Computed values

According to r2SCAN+rVV10, Cs₂TeI₄Br₂ (I4/mmm, #139) has a m*_DOS (electrons) of 0.84 m_0, a CB effective density of states at room temperature of 1.9e+19 cm^-3, an energy separation to the next conduction band of 1.20 eV, a valence-band hole effective mass of 1.1 m_0, a hole DOS effective mass of 3.1 m_0 and a hole effective density of states (Nv) at room temperature of 1.4e+20 cm^-3. At the DFT (r2SCAN) level, AgAuSe₄ (P2/c, #13) shows a m*_DOS (electrons) of 0.36 m_0, a CB effective density of states at room temperature of 5.3e+18 cm^-3, an energy separation to the next conduction band of 0.17 eV, a valence-band hole effective mass of 0.47 m_0, a hole DOS effective mass of 0.71 m_0 and a hole effective density of states (Nv) at room temperature of 1.5e+19 cm^-3. At the r2SCAN+U level, Na5Fe3F14 (P4/mnc) shows a m*_DOS (electrons) of 17 m_0, a CB effective density of states at room temperature of 1.8e+21 cm^-3, a ΔE to next CB (same spin) of 0.00 eV, an E_CBM(opposite spin) − E_CBM of 0.20 eV, a hole DOS effective mass of 15 m_0 and a hole effective density of states (Nv) at room temperature of 1.5e+21 cm^-3. According to r2SCAN+rVV10, C5H8BrCuF2NO2 (P21/m) has a m*_DOS (electrons) of 22 m_0, a CB effective density of states at room temperature of 2.7e+21 cm^-3, a ΔE to next CB (same spin) of 1.24 eV, a valence-band hole effective mass of 40 m_0, a hole DOS effective mass of 22 m_0 and a hole effective density of states (Nv) at room temperature of 2.5e+21 cm^-3. According to r2SCAN+rVV10, In₂HfBr₆ (R-3, #148) has a m*_DOS (electrons) of 2.8 m_0, a CB effective density of states at room temperature of 1.2e+20 cm^-3, an energy separation to the next conduction band of 0.02 eV, a valence-band hole effective mass of 1.2 m_0, a hole DOS effective mass of 3.2 m_0 and a hole effective density of states (Nv) at room temperature of 1.4e+20 cm^-3. According to DFT (r2SCAN), EuH₂P₂O₇ (C2/c, #15) has a m*_DOS (electrons) of 0.33 m_0, a CB effective density of states at room temperature of 4.7e+18 cm^-3, a ΔE to next CB (same spin) of 1.32 eV, an E_CBM(opposite spin) − E_CBM of 0.18 eV, a hole DOS effective mass of 36 m_0 and a hole effective density of states (Nv) at room temperature of 5.4e+21 cm^-3. According to DFT (r2SCAN), benitoite-type BaZrSi₃O₉ has a m*_DOS (electrons) of 3.9 m_0, a CB effective density of states at room temperature of 1.9e+20 cm^-3, an energy separation to the next conduction band of 0.14 eV, a valence-band hole effective mass of 3.1 m_0, a hole DOS effective mass of 7.2 m_0 and a hole effective density of states (Nv) at room temperature of 4.8e+20 cm^-3. According to r2SCAN+rVV10, CsTmCdTe₃ (Cmcm, #63) has a m*_DOS (electrons) of 0.82 m_0, a CB effective density of states at room temperature of 1.9e+19 cm^-3, an energy separation to the next conduction band of 0.21 eV, a valence-band hole effective mass of 0.49 m_0, a hole DOS effective mass of 0.73 m_0 and a hole effective density of states (Nv) at room temperature of 1.6e+19 cm^-3.